Computed values

compound	symmetry	case	theory	remark	result
KHBr2	I4/mcm	-	PBEsol	-	softest optical mode frequency at q = 0 (negative if unstable) 36.95 cm⁻¹
MgScCuZn	F-43m, cubic	-	PBEsol	-	softest optical mode frequency at q = 0 (negative if unstable) 108.4 cm⁻¹; λ 0.330; electronic mean free path at T = 300 K 8.412 nm
Ti4NiGaN2	P-6m2, hexagonal	-	PBEsol	-	softest optical mode frequency at q = 0 (negative if unstable) 85.02 cm⁻¹
AgAu5Ga2	I4/mmm, tetragonal	-	PET-MAD-S 1.6 (machine-learned potential)	doubtful: it relaxed to a cell whose proportions differ from the given one's by over 8%	softest optical mode frequency at q = 0 (negative if unstable) -49.36 cm⁻¹
TaNb2	Cmmm, orthorhombic	-	PET-MAD-S 1.6 (machine-learned potential)	-	softest optical mode frequency at q = 0 (negative if unstable) 71.50 cm⁻¹
NiAlP	F-43m, cubic	-	HSE06	-	softest optical mode frequency at q = 0 (negative if unstable) 266.7 cm⁻¹
CdHg2ZnS4	Cm	-1.5% uniaxial strain along [100]	HISS+SOC	-	softest optical mode frequency at q = 0 (negative if unstable) 27.98 cm⁻¹
Sc3Al2AgSe8	R3m, rhombohedral	-	MACE-MPA-0 (machine-learned potential)	-	softest optical mode frequency at q = 0 (negative if unstable) 51.47 cm⁻¹